Computed values

## Pb2Ni(PO4)2 (P21/c, #14)
r2SCAN+U results
calculated VBM–CBM gap: 4.2 eV

## Sr6HfO8 (Fm-3m, #225)
r2SCAN meta-GGA results
vib. free energy (50 K): 47 meV per atom
vib. free energy (100 K): 45 meV per atom
vib. free energy (200 K): 32 meV per atom
vib. free energy (298 K): 11 meV per atom
vib. free energy (600 K): -96 meV per atom
vib. free energy (1000 K): -295 meV per atom

## PrCo4B4 (P42/n, #86)
r2SCAN meta-GGA results
average QTAIM atomic volume of Pr: 17.3 Å3
average QTAIM atomic volume of Co: 10.6 Å3
average QTAIM atomic volume of B: 8.6 Å3

## LiSn(NH2)3 (P21/c, #14)
r2SCAN+rVV10 results
modulus of elasticity in shear: 6.2 GPa
Young's modulus: 16.2 GPa
Poisson's ratio σ: 0.30
density: 2.49 g/cm3
bulk modulus: 12.5 GPa
elastic anisotropy index Aᵁ: 2.0

## CsPrGeI6 (P312, #149)
r2SCAN+rVV10 results
basal-plane hole effective mass: 3.5 mₑ
hole effective mass along c: 5.2 mₑ

## NaNi4Zn8 (I4/mmm, #139)
r2SCAN meta-GGA results
magnetic moment: 0.0 Bohr magnetons per atom

## Ti4Mo3 (Cm, #8)
r2SCAN meta-GGA results
modulus of elasticity in shear: 52.5 GPa
Young's modulus: 142 GPa
Poisson's ratio σ: 0.35
density: 7.04 g/cm3
bulk modulus: 160 GPa
elastic anisotropy index Aᵁ: 0.49

## Cs2YbCl4 (I4/mmm, #139), P = 1.5 GPa
HSE06 hybrid DFT results
calculated VBM–CBM gap: 2.9 eV

## rutile MgF2 (P42/mnm), F 1s core level, reference: LiF, in space group 225
r2SCAN meta-GGA results
chemical shift of the core level: 0.50 eV
core-level shift in the initial-state approximation: 0.37 eV
screening contribution to the core-level shift: 0.14 eV

## Y2Ta2O5N2 (I41/amd, #141)
r2SCAN meta-GGA results
density: 7.75 g/cm3
atomization energy per atom: 7.25 eV/atom

## TlAgHgTe2 (Pmc21, #26)
r2SCAN+rVV10 results
enthalpy of formation: -0.2 eV/atom

## ZnxPd1−xS (x = 0.633) (F-43m, #216), chemically disordered alloy
r2SCAN meta-GGA results
remark: The cell didn't keep the structure that is given, since its atoms lie 0.35 Å (rms) from their sites and it was strained by 6%, so its values are those of a distorted form
volume per atom: 19 Å^3/atom